The (103) facet of LiYPdGe2 (I-4m2) was studied in r2SCAN, where its E_surf equals 1.2 J/m^2.
Within SevenNet-l3i5 (machine-learned potential), Ba2AlO4 (I4/mmm) is found to have a C44 of 31.28 GPa, a Poisson's ratio (Hill) of 0.299, a polycrystalline longitudinal sound velocity of 4.872 km/s, a polycrystalline transverse sound velocity of 2.610 km/s and a Debye temperature from elastic constants of 349.9 K.